DFT results

BaNbF6 in R-3m | DFT-r2SCAN | 300 K effective density of valence-band states NV: 1.6e+21 cm^-3
Pb3EuI8 in R-3m, No. 166 | r2SCAN+rVV10 | 300 K effective density of valence-band states NV: 4.1e+20 cm^-3 | VB1–VB2 splitting in the spin channel of the VBM: 0.00 eV | energy distance to the opposite-spin VBM: 2.22 eV
MnAl(HPO4)2(OH)·6H2O in P-1 | r2SCAN+U+rVV10 | 300 K effective density of valence-band states NV: 9.8e+20 cm^-3 | VB1–VB2 splitting in the spin channel of the VBM: 0.00 eV | energy distance to the opposite-spin VBM: 1.45 eV
KAuNpSe3 in Cmcm, No. 63 | r2SCAN+rVV10 | 300 K effective density of valence-band states NV: 6.4e+19 cm^-3 | VB1–VB2 splitting in the spin channel of the VBM: 0.11 eV | energy distance to the opposite-spin VBM: 0.01 eV
FrEuCl3 in P4/mbm, No. 127 | r2SCAN+rVV10 | 300 K effective density of valence-band states NV: 1.3e+21 cm^-3 | VB1–VB2 splitting in the spin channel of the VBM: 0.00 eV
SrIrF6 in R-3, No. 148 | DFT-r2SCAN | 300 K effective density of valence-band states NV: 1.9e+21 cm^-3 | VB1–VB2 splitting in the spin channel of the VBM: 0.00 eV | energy distance to the opposite-spin VBM: 0.30 eV
V2O3F3 in P1, No. 1 | r2SCAN+U | 300 K effective density of valence-band states NV: 9.9e+20 cm^-3 | VB1–VB2 splitting in the spin channel of the VBM: 0.01 eV | energy distance to the opposite-spin VBM: 1.53 eV
CuMgSi4O10 in P4/ncc, No. 130 | DFT-r2SCAN | 300 K effective density of valence-band states NV: 1.9e+20 cm^-3 | VB1–VB2 splitting in the spin channel of the VBM: 0.00 eV | energy distance to the opposite-spin VBM: 0.66 eV
Gd3Y13O24 in C2, No. 5 | DFT-r2SCAN | 300 K effective density of valence-band states NV: 3.7e+20 cm^-3 | VB1–VB2 splitting in the spin channel of the VBM: 0.00 eV | energy distance to the opposite-spin VBM: 0.05 eV